Simulation summary

1. AlF₃(112̄0) (rhombohedral trifluoride type) with a Ga(010) overlayer: r²SCAN+rVV10 equilibrium interfacial distance d0 1.70 Å
2. La₃ZnAlS₇ [P6₃, hexagonal]: r²SCAN principal component of the electric field gradient at the lanthanum site 9.11 ×10²¹ V/m², La quadrupolar asymmetry parameter ηQ 0.80, magnitude of e²qQ/h at the La site 45.4 MHz, highest pure quadrupole resonance frequency of lanthanum 9.07 MHz, principal component of the electric field gradient at the zinc site 16.2 ×10²¹ V/m², Zn quadrupolar asymmetry parameter ηQ 0.00
3. Ag2HgSnSe4 [Pmn21]: r²SCAN+rVV10 shear modulus 10.8 GPa, modulus of elasticity 30.0 GPa, Poisson coefficient 0.39, density 6.39 g/cc, B 44.6 GPa, AU 0.52; vs measured: density = 6.523 g/cm³ (orthorhombic, calculated from X-ray cell)
4. K2Ba2O3 [R-3m]: r²SCAN calculated smallest valence-to-conduction band separation at the same k-point 3.05 eV
5. CoIrP [F4̄3m, cubic]: r²SCAN magnetic moment 0.00 μB/atom
6. ordered Sc₂Se₂.₅S₀.₅ [C2/m, monoclinic]: r²SCAN density 4.23 g/cc, E_hull (compound itself excluded from the hull) 91 meV/atom, cohesive energy 5.09 eV per atom
7. Ni9CuAl2 [P4/mmm]: r²SCAN+SOC spin magnetization 0.34 T
8. ZrSn2S2Se4 [P3m1]: HSE06+D3(BJ) calculated VBM–CBM gap 1.13 eV
9. Rb4W4O13 [Cmcm]: r²SCAN E_form -2.23 eV per atom
10. Cs3La3HgCd2Se9 [Cmcm], neutral Se vacancy: r²SCAN+rVV10 M_tot(with vacancy) − M_tot(pristine) 0.00 μB
11. RbCoFeF6 [P-1]: r²SCAN+U energy above hull (E_hull) 12 meV/atom, density 3.72 g/cc
12. La₂FeGa₁₀ [I4/mmm, tetragonal]: r²SCAN Fermi-level DOS projected onto La 5d orbitals (per eV per La atom) 0.24, Fermi-level DOS projected onto La 4f orbitals (per eV per La atom) 0.10, Fermi-level DOS projected onto Fe 3d orbitals (per eV per Fe atom) 0.48, Fermi-level DOS projected onto Ga 4s orbitals (per eV per Ga atom) 0.054, Fermi-level DOS projected onto Ga 4p orbitals (per eV per Ga atom) 0.13
13. ReAl₁₂(100) slab [Im3̄, cubic], outermost layer 4 Al, subsurface ReAl₄: r²SCAN tensile surface stress τ averaged over in-plane directions 1.2 N/m
14. Mn3VTe4 [P63/mmc]: r²SCAN+rVV10 volume per atom 23.8 Å³/atom
15. cavoite (CaV₃O₇): r²SCAN+U energy above hull (E_hull) 1 meV/atom, density 3.53 g/cc
16. Sc2Ni2Se7 [Fd-3m]: r²SCAN near-Fermi-level density of states (DOS, window half-width ≈ 0.4 eV) 0.379 states/eV per atom